{"formula": "Ni2HfGe2", "sg": "P4/nmm", "case": "(100) surface, 3.8 Å film", "xc": "HSE06", "work function [eV]": 4.43}
{"formula": "Ta3Pd2", "sg": "I4/mmm", "xc": "r2SCAN", "average volume per atom [Å3/atom]": 16.7}
{"formula": "Y3MnGaS7", "sg": "P63", "xc": "r2SCAN and HSE06", "remark": "signs depend on the cell's orientation", "piezoelectric coefficient e14 [C/m2]": 0.04, "piezoelectric coefficient e15 [C/m2]": 0.03, "piezoelectric coefficient e31 [C/m2]": -0.11, "piezoelectric coefficient e33 [C/m2]": -1.21}
{"formula": "MnPdPt2", "sg": "P4/mmm", "xc": "r2SCAN", "average volume per atom [Å3/atom]": 14.9}
{"formula": "CaPbMo2O8", "sg": "P-3m1", "xc": "r2SCAN", "VB1–VB2 splitting [eV]": 0.37}
{"formula": "Ga2AlVO6", "sg": "C2/c", "case": "(001) surface, outermost layer O, subsurface 2 O", "xc": "r2SCAN+U", "shift of the outer O atoms toward the vacuum, relative to the slab midplane [angstrom]": -0.02}
{"formula": "Na2TlTiBr6", "sg": "P1", "xc": "r2SCAN+U+rVV10", "abs(m_spin) on Ti (SOC) [μB]": 0.89, "total spin moment M_spin with spin–orbit coupling (SOC) [μB per formula unit]": 1.00}
{"formula": "C26H34N4", "sg": "P-1", "xc": "r2SCAN+rVV10", "E above hull [meV/atom]": 144, "cohesive energy of the solid [eV per atom]": 4.73, "mass per unit volume [g/cc]": 1.33}
{"formula": "Y2Sc6Sb3As5", "sg": "Imm2", "xc": "PBEsol", "average volume per atom [Å3/atom]": 22.7}
{"formula": "La6AuIn5", "sg": "Immm", "xc": "r2SCAN", "electron occupation of the 5d subshell per lanthanum atom": 2.1, "lanthanum 5d band centre (filled states only, Fermi level at zero) [eV]": -1.85, "electron occupation of the 4f subshell per lanthanum atom": 0.1, "lanthanum 4f band centre (filled states only, Fermi level at zero) [eV]": -1.15, "electron occupation of the 5d subshell per gold atom": 9.6, "gold 5d band centre (filled states only, Fermi level at zero) [eV]": -4.52}
{"formula": "3C-SiC(001) with a TiP overlayer", "xc": "r2SCAN with HSE06 band edges", "remark": "this method failed its lab check", "φBn [eV]": 0.32, "φBp [eV]": 1.90}
{"formula": "Dy4CoCd", "sg": "F-43m", "xc": "r2SCAN", "remark": "metallic, and in good metals electrons carry most of the heat", "bulk modulus divided by modulus of rigidity": 2.27, "longitudinal sound velocity vL [km/s]": 3.25, "transverse wave speed cT [km/s]": 1.71, "average elastic wave velocity vm [km/s]": 1.91, "Debye temperature (ΘD) [K]": 195, "minimal lattice thermal conductivity (k_min) [W m⁻¹ K⁻¹]": 0.44}